Calculated properties

| compound | space group | functional | result |
|---|---|---|---|
| C4H5N3 | Cmc21 | r²SCAN+rVV10 | cell volume 445.0 Å³; number of formula units Z 4 |
| AgLuMgTe3 | P63mc | DFT (r2SCAN) | volume of the conventional unit cell 382.8 Å³; number of formula units Z 2; volume per atom 31.90 Å³ |
| CrIn2Te6 | P1 | r²SCAN+rVV10 | unit cell volume (72 atoms) 2295 Å³ |
| CsPuO4 | P21/c | DFT (r2SCAN) | volume of the unit cell (24 atoms) 443.5 Å³ |
| AgPd5 | P4/mmm | PET-MAD-S 1.6 (machine-learned potential) | volume of the unit cell 91.58 Å³; number of formula units Z 1 |
| P3SbSn2Zn2 | P2221 | DFT (r2SCAN) | conventional cell volume 394.4 Å³; number of formula units Z 2 |
| TaNb3AsP3 | Cm | DFT-PBEsol | unit-cell volume (16 atoms) 254.6 Å³ |
| Ge2Ir2Sr | I4/mmm | DFT (LDA) | unit cell volume 181.2 Å³; number of atoms in the cell 10 |
| Au4Ge | I-42m | DFT (r2SCAN) | volume of the unit cell (Z = 2) 189.9 Å³ |
| antifluorite BBe2 | - | DFT (r2SCAN) | unit cell volume 95.52 Å³; number of atoms in the cell 12 |
| BaCl8Fe2K | P-1 | r²SCAN+U+rVV10 | cell volume (12 atoms) 342.8 Å³; volume per atom 28.57 Å³ |
| GaInO3 | C2/m | SevenNet-0+D3(BJ) (machine-learned potential) | cell volume (20 atoms) 236.8 Å³; volume per atom 11.84 Å³ |
| Ca2CuO3 | Immm | DFT-PBEsol | cell volume (Z = 2) 146.5 Å³ |
| Na5PS | P4/mmm | SCAN | unit cell volume (Z = 1) 149.9 Å³; volume per atom 21.42 Å³ |
| CdHg5Te6 | Pm | DFT-PBE | unit-cell volume 440.7 Å³; number of formula units Z 1 |
| rock-salt CaS | Fm-3m | DFT-PBEsol | cell volume 179.5 Å³; number of atoms in the cell 8 |
| antifluorite GeMg2 | Fm-3m | r²SCAN-L | unit cell volume 253.9 Å³; number of formula units Z 4 |
| HgS4Sc2 | Fd-3m | DFT (r2SCAN) | unit cell volume (Z = 8) 1257 Å³; volume per atom 22.44 Å³ |
| delafossite CuGaO2 | R-3m | DFT-PBEsol | unit cell volume (hexagonal axes, Z = 3) 130.8 Å³; volume per atom 10.90 Å³ |
| AlCuHfNi | Imm2 | DFT-PBEsol | unit cell volume (Z = 2) 112.2 Å³ |
| BaBrSb | Pnma | DFT (r2SCAN) | unit-cell volume (Z = 4) 434.6 Å³ |
| N2RuW | P3m1 | DFT (LDA) | volume of the unit cell 44.04 Å³; number of formula units Z 1 |
| Cl3FPb2 | Fmm2 | hybrid DFT (HSE06) | unit cell volume (48 atoms) 1332 Å³; volume per atom 27.75 Å³ |
| Cl7K3Mg2 | I4/mmm | DFT (r2SCAN) | cell volume V 624.5 Å³; number of formula units Z 2 |